DFT results

Zr3O (R-3c, rhombohedral), at T = 300 K by r2SCAN -> phonon frequency below which 50% of the heat is carried 95 cm^-1, phonon frequency below which 90% of the heat is carried 160 cm^-1
YVS3 (Pnma, orthorhombic), at T = 300 K by r2SCAN -> phonon frequency below which 50% of the heat is carried 55 cm^-1, phonon frequency below which 90% of the heat is carried 183 cm^-1
ε-ferric oxyhydroxide, at T = 300 K by r2SCAN+U -> phonon frequency below which 50% of the heat is carried 103 cm^-1, phonon frequency below which 90% of the heat is carried 249 cm^-1
ZnCoF6 (R-3), at 300 K by r2SCAN+U -> phonon frequency below which 50% of the heat is carried 60 cm^-1, phonon frequency below which 90% of the heat is carried 130 cm^-1
Ba2OBr2 (Ibam, orthorhombic), at T = 300 K by r2SCAN+rVV10 -> phonon frequency below which 50% of the heat is carried 35 cm^-1, phonon frequency below which 90% of the heat is carried 160 cm^-1
Y2CBr2 (R-3m, rhombohedral), at T = 300 K by r2SCAN+rVV10 -> phonon frequency below which 50% of the heat is carried 61 cm^-1, phonon frequency below which 90% of the heat is carried 158 cm^-1
WC-type molybdenum mononitride (P-6m2, hexagonal), at T = 300 K by r2SCAN -> phonon frequency below which 50% of the heat is carried 138 cm^-1, phonon frequency below which 90% of the heat is carried 231 cm^-1
CaTm2S4 (Pnma, orthorhombic), at T = 600 K by r2SCAN -> phonon frequency below which 50% of the heat is carried 42 cm^-1, phonon frequency below which 90% of the heat is carried 115 cm^-1
MnCr2SnO6 (R3, rhombohedral), at T = 300 K by r2SCAN+U -> phonon frequency below which 50% of the heat is carried 73 cm^-1, phonon frequency below which 90% of the heat is carried 136 cm^-1
GaGeO3 (P-31m), at 300 K by r2SCAN -> phonon frequency below which 50% of the heat is carried 62 cm^-1, phonon frequency below which 90% of the heat is carried 149 cm^-1
Gd2SCl4 (C2/c, monoclinic), at T = 300 K by r2SCAN -> phonon frequency below which 50% of the heat is carried 36 cm^-1, phonon frequency below which 90% of the heat is carried 120 cm^-1
TlHoSe2 (R-3m, rhombohedral), at T = 300 K by r2SCAN+rVV10 -> phonon frequency below which 50% of the heat is carried 38 cm^-1, phonon frequency below which 90% of the heat is carried 144 cm^-1
Y3GaO6 (Cmc21, orthorhombic), at T = 600 K by r2SCAN -> phonon frequency below which 50% of the heat is carried 67 cm^-1, phonon frequency below which 90% of the heat is carried 184 cm^-1
AgCuPO4 (I-4, tetragonal), at T = 300 K by r2SCAN -> phonon frequency below which 50% of the heat is carried 46 cm^-1, phonon frequency below which 90% of the heat is carried 179 cm^-1
ZnSnAsP (Cc, monoclinic), at T = 300 K by r2SCAN -> phonon frequency below which 50% of the heat is carried 36 cm^-1, phonon frequency below which 90% of the heat is carried 86 cm^-1